Calculated properties

[Boltzmann equation in r2SCAN] ZrSnO₄ (space group Cmmm, no. 65), temperature: 300: direction-averaged lattice contribution to the thermal conductivity at 300 K from Boltzmann transport theory at the r2SCAN level = 29.45 W m⁻¹ K⁻¹, lattice thermal conductivity along the least conductive direction at 300 K (r2SCAN) = 23.7 W m⁻¹ K⁻¹, ratio of maximum to minimum directional lattice thermal conductivity at 300 K from the Boltzmann transport equation with the r2SCAN functional = 1.66, mean phonon Γ/ω at 300 K (r2SCAN BTE) = 1.28 %, coherence fraction κC/(κP + κC) at 300 K from r2SCAN BTE calculations = 1.14 %
[Boltzmann equation in r2SCAN] Pb₂Si₃O₆(TeO₃)₂ (space group P2₁3, no. 198), temperature: 300: direction-averaged lattice contribution to the thermal conductivity at 300 K from Boltzmann transport theory at the r2SCAN level = 1.64 W m⁻¹ K⁻¹, smallest principal value of the lattice thermal conductivity tensor at 300 K from the Boltzmann transport equation with r²SCAN = 1.64 W m⁻¹ K⁻¹, ratio of maximum to minimum directional lattice thermal conductivity at 300 K from the Boltzmann transport equation with the r2SCAN functional = 1.00, mean fractional phonon linewidth ⟨Γ/ω⟩ at T = 300 K from r²SCAN = 2.9 %, coherence fraction κC/(κP + κC) at 300 K from r2SCAN BTE calculations = 28.55 %
[Boltzmann equation in r2SCAN+rVV10] Hg2ZnS3 (space group Cc), temperature: 300: direction-averaged lattice contribution to the thermal conductivity at 300 K from Boltzmann transport theory at the r2SCAN level = 0.50 W m⁻¹ K⁻¹, smallest principal value of the lattice thermal conductivity tensor at 300 K from r²SCAN with van der Waals interactions = 0.393 W m⁻¹ K⁻¹, ratio of maximum to minimum directional lattice thermal conductivity at 300 K from the Boltzmann transport equation with the r2SCAN functional = 1.73, mean phonon Γ/ω at 300 K (r2SCAN BTE) = 6.51 %, coherence fraction κC/(κP + κC) at 300 K from r2SCAN BTE calculations = 31.32 %